Calculated properties

Within SOGGA, Mn$_{2}$CoIn [F-43m, No. 216] (-1.2% biaxial strain in the (001) plane) (remark: doubtful) is found to have a calculated VBM–CBM gap of 0.00 eV.

Within r2SCAN, Sr$_{3}$NiZn$_{2}$Sb$_{4}$ [P-1, No. 2] is found to have a theoretical density of 5.75 g/cm³, an energy relative to competing phases of 89 meV per atom, a cohesion energy of 3.06 eV/atom and a density of states at the Fermi energy of 0.20 per eV per atom.

HfTiMn$_{3}$Si [R3m, No. 160] (double counting: fixed, bands: pbesol, kelvin: 600) was studied in PBEsol+DMFT at 600 K with a fixed double counting, where its minimum of the magnetic-ion character at the VBM and at the CBM (DMFT, 0 if gapless or if the gap is set by a wide band) equals 0.00 %.

Within r2SCAN, the 151Eu Mössbauer spectrum of KEu(CO3)2 [C2/c] is found to have a europium isomer shift referenced to EuF$_{3}$ of -0.1 mm/s.